Simulation summary

DFT (r2SCAN) gives LaPd2BiSb in P4/nmm, tetragonal a Pd–Sb nearest-neighbor distance of 2.57 Å, a Pd–Bi nearest-neighbor distance of 2.81 Å and a La–Pd nearest-neighbor distance of 3.40 Å.
DFT (r2SCAN) predicts that GdPdZn in P-62m, hexagonal has a Pd–Zn nearest-neighbor distance of 2.64 Å and a Gd–Pd nearest-neighbor distance of 2.94 Å.
r2SCAN+rVV10 predicts that C7HClKNO4 in P2_1/c, monoclinic has an O–H nearest-neighbor distance of 1.00 Å, a C–N nearest-neighbor distance of 1.16 Å, a C–O nearest-neighbor distance of 1.22 Å, a nearest-neighbour C–C distance of 1.36 Å, a C–Cl nearest-neighbor distance of 1.72 Å and a K–O nearest-neighbor distance of 2.69 Å.
DFT (r2SCAN) predicts that CeCd in P4/mmm, tetragonal has a Ce–Cd nearest-neighbor distance of 3.37 Å.
DFT (r2SCAN) predicts that CuNiMnS4 in Imma has a Cu–S nearest-neighbor distance of 2.24 Å, a Mn–S nearest-neighbor distance of 2.32 Å and a Ni–S nearest-neighbor distance of 2.32 Å.
DFT (r2SCAN) gives NaCuAsO4 in P2_1/c, monoclinic an As–O nearest-neighbor distance of 1.67 Å, a Cu–O nearest-neighbor distance of 1.90 Å and a Na–O nearest-neighbor distance of 2.31 Å.
DFT (r2SCAN) predicts that Ta4Nb3V in P4/mmm, tetragonal has a Ta–V nearest-neighbor distance of 2.78 Å and a Ta–Nb nearest-neighbor distance of 2.85 Å.
r2SCAN+U+rVV10 predicts that TlMnTiCl6 in Cc, monoclinic has a Ti–Cl nearest-neighbor distance of 2.43 Å, a Mn–Cl nearest-neighbor distance of 2.52 Å and a Tl–Cl nearest-neighbor distance of 3.13 Å.
r2SCAN+rVV10 predicts that Cu2CdSnTe3Se in Cm, monoclinic has a Cu–Se nearest-neighbor distance of 2.42 Å, a Cu–Te nearest-neighbor distance of 2.56 Å, a Sn–Se nearest-neighbor distance of 2.61 Å and a Cd–Se nearest-neighbor distance of 2.67 Å.
r2SCAN+rVV10 predicts that CsAcMnS4 in P2_1/m, monoclinic has a Mn–S nearest-neighbor distance of 2.17 Å, an Ac–S nearest-neighbor distance of 2.94 Å and a Cs–S nearest-neighbor distance of 3.47 Å.
r2SCAN+rVV10 predicts that SrLaO2I in Cmcm has a La–O nearest-neighbor distance of 2.31 Å, a Sr–O nearest-neighbor distance of 2.43 Å and a Sr–I nearest-neighbor distance of 3.72 Å.
r2SCAN+rVV10 gives FrInTe in Cmcm a nearest-neighbour In–In distance of 2.96 Å, an In–Te nearest-neighbor distance of 2.97 Å and a Fr–Te nearest-neighbor distance of 3.80 Å.